Simulation summary

Calculations on IrPtCuAl in F-43m with r2SCAN (remark: metallic, and in good metals electrons carry most of the heat) yield an electronic thermal conductivity by Wiedemann Franz at 300 K of 140 W/(m K), a bulk over shear modulus of 2.75, a longitudinal sound speed of 4.86 km/s, a transverse sound speed of 2.41 km/s, a mean sound speed of 2.70 km/s, a Debye temperature of 339 K and a minimum lattice thermal conductivity of 0.95 W/(m K). Calculations on Ag3In in I4/mmm, No. 139 with r2SCAN (remark: metallic, and in good metals electrons carry most of the heat) yield an electronic thermal conductivity by Wiedemann Franz at 300 K of 140 W/(m K), a bulk over shear modulus of 4.59, a longitudinal sound speed of 3.46 km/s, a transverse sound speed of 1.42 km/s, a mean sound speed of 1.61 km/s, a Debye temperature of 182 K and a minimum lattice thermal conductivity of 0.50 W/(m K). With r2SCAN+rVV10, we obtain for La4GaTe3 in P2/c, No. 13 (remark: metallic, and in good metals electrons carry most of the heat) an electronic thermal conductivity by Wiedemann Franz at 300 K (r2SCAN) of 15 W/(m K), a bulk over shear modulus of 1.86, a longitudinal sound speed of 3.89 km/s, a transverse sound speed of 2.18 km/s, a mean sound speed of 2.42 km/s, a Debye temperature of 224 K and a minimum lattice thermal conductivity of 0.44 W/(m K). Calculations on pentaniobium trisilicide (Nb5Si3) in I4/mcm, No. 140 (T = 300 K) with r2SCAN (remark: metallic, and in good metals electrons carry most of the heat; the lattice part leaves out scattering by electrons, so may be too high) yield an electronic thermal conductivity by Wiedemann Franz at 300 K of 29 W/(m K), a lattice thermal conductivity within one 100 nm grain (a) of 7.1 W/(m K), a lattice thermal conductivity within one 100 nm grain (b) of 7.1 W/(m K) and a lattice thermal conductivity within one 100 nm grain (c) of 8.2 W/(m K). With r2SCAN, we obtain for YB4 in P4/mbm (at 300 K) (remark: metallic, and in good metals electrons carry most of the heat; the lattice part leaves out scattering by electrons, so may be too high) an electronic thermal conductivity by Wiedemann Franz at 300 K of 39 W/(m K), a lattice thermal conductivity (a) of 41 W/(m K), a lattice thermal conductivity (b) of 41 W/(m K) and a lattice thermal conductivity (c) of 44 W/(m K). When it is measured, the thermal conductivity is 29.2 W/(m K) (300 K) and the thermal conductivity is 29.16 W/(m K) (ceramic, 298 K, sintered, 22-30% porous, corrected to zero porosity, steady-state). With r2SCAN, we obtain for TiPdCuIn in F-43m, No. 216 (remark: metallic, and in good metals electrons carry most of the heat) an electronic thermal conductivity by Wiedemann Franz at 300 K (PBEsol) of 13 W/(m K), a bulk over shear modulus of 4.01, a longitudinal sound speed of 4.72 km/s, a transverse sound speed of 2.04 km/s, a mean sound speed of 2.31 km/s, a Debye temperature of 274 K and a minimum lattice thermal conductivity of 0.78 W/(m K). With r2SCAN, we obtain for GaZr6N4 in Cmcm, No. 63 (remark: metallic, and in good metals electrons carry most of the heat) an electronic thermal conductivity by Wiedemann Franz at 300 K of 12 W/(m K), a bulk over shear modulus of 1.83, a longitudinal sound speed of 6.87 km/s, a transverse sound speed of 3.87 km/s, a mean sound speed of 4.30 km/s, a Debye temperature of 528 K and a minimum lattice thermal conductivity of 1.4 W/(m K). Calculations on LaYNi4Ga2 in P-6m2 with r2SCAN (remark: metallic, and in good metals electrons carry most of the heat) yield an electronic thermal conductivity by Wiedemann Franz at 300 K of 34 W/(m K), a bulk over shear modulus of 2.58, a longitudinal sound speed of 4.45 km/s, a transverse sound speed of 2.25 km/s, a mean sound speed of 2.52 km/s, a Debye temperature of 290 K and a minimum lattice thermal conductivity of 0.74 W/(m K). With r2SCAN, we obtain for GdAl3 in R-3m, No. 166 (remark: metallic, and in good metals electrons carry most of the heat) an electronic thermal conductivity by Wiedemann Franz at 300 K (PBEsol) of 35 W/(m K), a bulk over shear modulus of 1.32, a longitudinal sound speed of 5.40 km/s, a transverse sound speed of 3.31 km/s, a mean sound speed of 3.66 km/s, a Debye temperature of 404 K and a minimum lattice thermal conductivity of 0.92 W/(m K). Calculations on Sc2SbSe in R-3m, No. 166 with r2SCAN (remark: metallic, and in good metals electrons carry most of the heat) yield an electronic thermal conductivity by Wiedemann Franz at 300 K of 23 W/(m K), a bulk over shear modulus of 1.61, a longitudinal sound speed of 5.14 km/s, a transverse sound speed of 3.00 km/s, a mean sound speed of 3.32 km/s, a Debye temperature of 349 K and a minimum lattice thermal conductivity of 0.77 W/(m K). Calculations on V4GePN2 in P-6m2 with r2SCAN (remark: metallic, and in good metals electrons carry most of the heat) yield an electronic thermal conductivity by Wiedemann Franz at 300 K of 16 W/(m K), a bulk over shear modulus of 1.75, a longitudinal sound speed of 6.74 km/s, a transverse sound speed of 3.84 km/s, a mean sound speed of 4.27 km/s, a Debye temperature of 564 K and a minimum lattice thermal conductivity of 1.6 W/(m K). Calculations on Y4RuZn3 in P4/mmm, No. 123 with r2SCAN (remark: metallic, and in good metals electrons carry most of the heat) yield an electronic thermal conductivity by Wiedemann Franz at 300 K of 17 W/(m K), a bulk over shear modulus of 1.93, a longitudinal sound speed of 4.50 km/s, a transverse sound speed of 2.49 km/s, a mean sound speed of 2.78 km/s, a Debye temperature of 295 K and a minimum lattice thermal conductivity of 0.67 W/(m K). With r2SCAN, we obtain for A15 elemental tantalum (remark: metallic, and in good metals electrons carry most of the heat) an electronic thermal conductivity by Wiedemann Franz at 300 K of 8.9 W/(m K), a bulk over shear modulus of 2.95, a longitudinal sound speed of 4.29 km/s, a transverse sound speed of 2.07 km/s, a mean sound speed of 2.33 km/s, a Debye temperature of 263 K and a minimum lattice thermal conductivity of 0.67 W/(m K). In experiments on Ta (Im-3m), the longitudinal speed of sound is 4.15 km/s (ultrasonic). In experiments on Ta (bcc, Im-3m), the Debye temperature is 240 K. In experiments on Ta (cubic, Im-3m), the transverse speed of sound is 2.066 km/s (0 K). With r2SCAN, we obtain for WRh6Sn in P4/mmm, No. 123 (remark: metallic, and in good metals electrons carry most of the heat) an electronic thermal conductivity by Wiedemann Franz at 300 K (PBEsol) of 43 W/(m K), a bulk over shear modulus of 1.94, a longitudinal sound speed of 5.74 km/s, a transverse sound speed of 3.17 km/s, a mean sound speed of 3.54 km/s, a Debye temperature of 431 K and a minimum lattice thermal conductivity of 1.1 W/(m K). Calculations on Ca2PdCu in P21/m, No. 11 with r2SCAN (remark: metallic, and in good metals electrons carry most of the heat) yield an electronic thermal conductivity by Wiedemann Franz at 300 K of 81 W/(m K), a bulk over shear modulus of 2.04, a longitudinal sound speed of 4.16 km/s, a transverse sound speed of 2.27 km/s, a mean sound speed of 2.53 km/s, a Debye temperature of 263 K and a minimum lattice thermal conductivity of 0.59 W/(m K). Calculations on SrRh2As2 in I4/mmm with r2SCAN (remark: metallic, and in good metals electrons carry most of the heat) yield an electronic thermal conductivity by Wiedemann Franz at 300 K of 14 W/(m K), a bulk over shear modulus of 2.68, a longitudinal sound speed of 4.14 km/s, a transverse sound speed of 2.07 km/s, a mean sound speed of 2.32 km/s, a Debye temperature of 255 K and a minimum lattice thermal conductivity of 0.63 W/(m K).